Calculated properties

PBEsol predicts that CoMnSi (F$\bar{4}$3m, No. 216) (remark: another spin order may be lower) has a magnetic moment of 3.06 μB/formula unit.

r2SCAN predicts that PtGeSe (Pca2$_1$, No. 29) has a magnetic moment per formula unit of 0.00 μB.

r2SCAN gives Pu$_2$O$_2$CN$_2$ (P$\bar{3}$m1, No. 164) a magnetic moment of 0.00 μB per formula unit.

r2SCAN+U gives BaFe2O4 (Cmc21) a magnetic moment of 0.00 μB/formula unit.

PBEsol gives MnRuPtCo (P4mm) (remark: not the ground state) a M$_{tot}$ per f.u. of 4.60 μB.

r2SCAN+rVV10 gives In$_4$Fe$_3$Mn (P4/mmm, No. 123) (remark: doubtful: it relaxed to a cell whose proportions differ from the given one's by over 8%; another spin order may be lower) a total spin moment of 11.74 μB/formula unit.

HSEsol gives YTlP$_2$Se$_6$ (P2$_1$, No. 4) a total magnetic moment of 0.00 μB per formula unit.

r2SCAN gives MnCr$_8$ (I4/mmm, No. 139) a total magnetic moment of 0.00 μB/formula unit.

r2SCANh gives RhAl$_{15}$Zn$_8$O$_{32}$ (R$\bar{3}$m, No. 166) a magnetic moment per formula unit of 0.00 μB.

PBE gives CdPt$_2$Sr$_2$ (Immm, No. 71) a magnetic moment per formula unit of 0.00 μB.

r2SCAN+D4 predicts that RhSbTe (P2$_1$3, No. 198) has a total spin moment per formula unit of 0.00 μB.

r2SCAN+U predicts that Cs2SrFeZr2F14 (#38) (remark: the magnetic order is undecided) has a magnetic moment per formula unit of 4.0 μB.

r2SCAN+rVV10 gives CsTbCdTe3 (Cmcm) (remark: 4f moments left out) a magnetic moment of 0.00 μB/formula unit.

optB86b-vdW gives mcconnellite (cuprous chromite) (remark: in its own antiferromagnetic order) a total spin moment of 0.00 μB per formula unit.

optPBE-vdW predicts that PtCoIrTi (F$\bar{4}$3m, No. 216) (remark: another spin order may be lower) has a M$_{tot}$ per f.u. of 1.54 μB.

r2SCAN predicts that TaVIr2 (P4/mmm) has a magnetic moment per formula unit of 0.00 μB.

r2SCAN predicts that Mn$_3$CAs (Cmcm, No. 63) has a net moment of 0.00 μB/formula unit.

r2SCAN predicts that Zn$_2$SrGe$_2$O$_7$ (Cmcm, No. 63) has a net moment per formula unit of 0.00 μB.

r2SCAN predicts that Ni2In-type GaPtMn has a net magnetic moment of 4.06 μB per formula unit.

r2SCAN gives KNi5AlAs2 (P4/mmm) a total spin moment of 0.00 μB per formula unit.

r2SCAN predicts that GaZrGe$_2$ (Cmcm, No. 63) has a net moment per formula unit of 0.00 μB.

r2SCAN gives Ir$_2$YB$_2$ (Fddd, No. 70) a net magnetic moment of 0.00 μB per formula unit.

r2SCAN predicts that Ti4Hg2SiC2 (P63/mmc) has a net magnetic moment of 0.00 μB per formula unit.

B3LYP gives orthorhombic chrome carbide (remark: in its own antiferromagnetic order) a net moment per formula unit of 0.00 μB.